Calculated properties

Formula	Space group	Theory	Result
BaMg6Ga2	P4/mmm	DFT-r2SCAN	energy above hull (E_hull) 15 meV per atom; E_coh 2.22 eV per atom; D(EF) 0.37 per eV per atom; bare electronic specific heat coefficient γ 7.92 mJ/(mol K²); theoretical density 3.20 g/cc
Cu2SeS	I-42d	DFT-r2SCAN	energy above hull (E_hull) 18 meV per atom; E_coh 3.55 eV per atom; D(EF) 0.82 per eV per atom; bare electronic specific heat coefficient γ 7.76 mJ/(mol K²); theoretical density 5.31 g/cc
Ru2VNb3	Cmmm	DFT-r2SCAN	energy above hull (E_hull) 16 meV per atom; E_coh 6.38 eV per atom; D(EF) 0.43 per eV per atom; bare electronic specific heat coefficient γ 6.06 mJ/(mol K²); theoretical density 9.41 g/cc
AuRh2Zr3	P4/mmm	DFT-r2SCAN	energy above hull (E_hull) 88 meV per atom; E_coh 5.92 eV per atom; D(EF) 0.90 per eV per atom; bare electronic specific heat coefficient γ 12.72 mJ/(mol K²); theoretical density 10.17 g/cc; E_form (SOC) -0.706 eV per atom